First-principles data

r2SCAN gives Ca<sub>3</sub>AgAu<sub>4</sub> (space group P4/mmm, no. 123) a width of the hyperbolic frequency range of 0.00 eV and an average interband ε₂ between 800 and 2500 nm of 30.

r2SCAN gives SrIr<sub>2</sub>SnSb (space group P4/nmm, no. 129) a width of the hyperbolic frequency range of 0.00 eV and an average interband ε₂ between 800 and 2500 nm of 36.

r2SCAN predicts that Ca<sub>2</sub>ScPt<sub>7</sub>Ge<sub>3</sub> (space group I-4m2, no. 119) has a width of the hyperbolic frequency range of 0.00 eV and an average interband ε₂ between 800 and 2500 nm of 38.

r2SCAN predicts that Sc<sub>3</sub>Ni<sub>7</sub>Ga<sub>2</sub> (space group R-3m, no. 166) has a width of the hyperbolic frequency range of 0.00 eV and an average interband ε₂ between 800 and 2500 nm of 50.

r2SCAN predicts that La<sub>4</sub>Cu<sub>2</sub>O (space group I4/mmm, no. 139) has a width of the hyperbolic frequency range of 0.00 eV and an average interband ε₂ between 800 and 2500 nm of 28.

r2SCAN gives La<sub>2</sub>Cu<sub>7</sub>Al<sub>3</sub> (space group P2/m, no. 10) a width of the hyperbolic frequency range of 0.00 eV and an average interband ε₂ between 800 and 2500 nm of 44.

r2SCAN+rVV10 predicts that Sr5YSe6 (space group C2/m) has a width of the hyperbolic frequency range of 0.00 eV and an average interband ε₂ between 800 and 2500 nm of 0.28.

r2SCAN predicts that Au<sub>3</sub>Zn<sub>2</sub>Al<sub>2</sub> (space group C2/m, no. 12) has a width of the hyperbolic frequency range of 0.00 eV and an average interband ε₂ between 800 and 2500 nm of 34.

r2SCAN predicts that Y<sub>4</sub>Pt<sub>3</sub>Ag (space group Pm, no. 6) has a width of the hyperbolic frequency range of 0.00 eV and an average interband ε₂ between 800 and 2500 nm of 36.

r2SCAN+rVV10 predicts that Ca<sub>2</sub>LaSe<sub>3</sub> (space group Immm, no. 71) has a width of the hyperbolic frequency range of 0.00 eV and an average interband ε₂ between 800 and 2500 nm of 1.1.

r2SCAN+rVV10 predicts that Sc<sub>3</sub>Te<sub>4</sub> (space group R3m, no. 160) has a width of the hyperbolic frequency range of 0.22 eV and an average interband ε₂ between 800 and 2500 nm of 6.4.

r2SCAN+rVV10 predicts that In<sub>2</sub>AlSe<sub>4</sub> (space group I-42m, no. 121) has a width of the hyperbolic frequency range of 0.10 eV and an average interband ε₂ between 800 and 2500 nm of 1.1.